Calculated properties

Task: estimate the r2SCAN+rVV10 result for C16H20Fe4MoN4O20 (I-42m).
Answer: electron mass m* in the basal (ab) plane 30 m₀ and electron mass parallel to the c-axis 15 m₀

Task: estimate the r2SCAN+U+rVV10 result for TlCrGe2Cl8 (P-3).
Answer: electron mass m* in the basal (ab) plane 2.6 m₀ and electron mass parallel to the c-axis 32 m₀

Task: estimate the r2SCAN+rVV10 result for C9H15F3O3 (P63).
Answer: electron mass m* in the basal (ab) plane 1.2 m₀ and electron mass parallel to the c-axis 1.1 m₀

Q: What does r2SCAN+rVV10 give for Na2MnPa2Se6 (C2/m)?
A: The electron m* at 2° relative to the a axis is 3.1 m₀, the electron effective mass along the b axis is 4.2 m₀ and the me* at 2° from the ab-plane normal is 11 m₀.

Q: What does r2SCAN+rVV10 give for selenium disulfide (C2)?
A: The electron effective mass along the b axis is 0.77 m₀, the electron mass parallel to the c-axis is 1.0 m₀ and the effective mass of electrons along the crystallographic a axis is 2.0 m₀.

Q: What does r²SCAN give for La2MoO10Se2 (P-1)?
A: The electron effective mass me* at 13° to [110] is 5.3 m₀ and the electron effective mass me* at 2° to [1−10] is 10 m₀.

Task: estimate the r²SCAN result for V2NaAsO8 (C2/m).
Answer: electron effective mass along the b axis 1.0 m₀, effective mass of conduction electrons along a direction inclined 3° to the reciprocal lattice vector a* 9.0 m₀ and electron effective mass at 3° from the c axis 45 m₀

Task: estimate the r2SCAN+rVV10 result for NbTlOBr4 (C2).
Answer: electron mass parallel to the c-axis 0.46 m₀ and electron effective mass along the b axis 1.4 m₀

Q: What does r2SCAN+rVV10 give for BiTl2KBr6 (R3)?
A: The electron mass m* in the basal (ab) plane is 1.6 m₀ and the electron mass parallel to the c-axis is 1.6 m₀.

Q: What does r²SCAN give for Sc3LaS6 (P21/m)?
A: The electron effective mass along the b axis is 0.49 m₀, the electron effective mass me* at 4° to [101] is 0.98 m₀ and the electron effective mass me* at 3° to [10−1] is 1.6 m₀.

Task: estimate the r²SCAN result for PaMnTlO6 (P312).
Answer: electron mass m* in the basal (ab) plane 6.7 m₀ and electron mass parallel to the c-axis 4.7 m₀

Q: What does r²SCAN give for Sr6N3H2Br (P-3m1)?
A: The electron mass m* in the basal (ab) plane is 0.80 m₀ and the electron mass parallel to the c-axis is 1.6 m₀.

Task: estimate the r²SCAN result for ZrCeCa2N4 (P2/m).
Answer: electron effective mass me* at 2° to [10−1] 3.8 m₀ and me* perpendicular to that axis 0.37 m₀

Task: estimate the r2SCAN+rVV10 result for PdN2F2 (C2/m).
Answer: electron effective mass along the b axis 5.9 m₀ and effective mass of electrons along the crystallographic a axis 15 m₀

Task: estimate the r²SCAN result for Mg7Si8O22F2 (Pnnm).
Answer: effective mass of electrons along the crystallographic a axis 0.46 m₀, electron mass parallel to the c-axis 0.49 m₀ and electron effective mass along the b axis 0.49 m₀

Q: What does r2SCAN+rVV10 give for C11H8AgN5O3 (P-1)?
A: The electron effective mass me* at 4° to [011] is 2.1 m₀ and the effective mass of conduction electrons along a direction inclined 5° to the reciprocal lattice vector a* is 15 m₀.

Q: What does r2SCAN+U give for Cr2TiO4 (I41/amd)?
A: The electron mass m* in the basal (ab) plane is 1.6 m₀ and the electron mass parallel to the c-axis is 2.9 m₀.

Task: estimate the r2SCAN+rVV10 result for C8HN4O2Rb (P21/c).
Answer: electron m* at 2° relative to the a axis 2.2 m₀, me* at 2° from the ab-plane normal 8.9 m₀ and electron effective mass along the b axis 21 m₀

Task: estimate the r2SCAN+rVV10 result for NbRb5S4F2 (Amm2).
Answer: electron mass parallel to the c-axis 1.7 m₀, electron effective mass along the b axis 3.0 m₀ and effective mass of electrons along the crystallographic a axis 4.3 m₀

Q: What does r²SCAN give for BeCsH3 (C2/m)?
A: The electron effective mass along the b axis is 0.45 m₀, the electron effective mass me* at 26° to [101] is 0.61 m₀ and the electron effective mass me* at 11° to [10−1] is 5.7 m₀.

Task: estimate the r²SCAN result for K4IrO5 (I4).
Answer: electron mass m* in the basal (ab) plane 15 m₀ and electron mass parallel to the c-axis 0.68 m₀

Q: What does r²SCAN give for GaZnFrF6 (Imma)?
A: The effective mass of electrons along the crystallographic a axis is 0.44 m₀, the electron effective mass along the b axis is 0.45 m₀ and the electron mass parallel to the c-axis is 0.45 m₀.

Task: estimate the r2SCAN+U+rVV10 result for WAg3Cl8 (C222).
Answer: effective mass of electrons along the crystallographic a axis 1.7 m₀, electron mass parallel to the c-axis 2.6 m₀ and electron effective mass along the b axis 4.2 m₀

Task: estimate the r²SCAN result for CdAl2SiO6 (C2/c).
Answer: electron effective mass perpendicular to the ab plane 0.42 m₀, electron effective mass along the b axis 0.46 m₀ and effective mass of electrons along the crystallographic a axis 0.52 m₀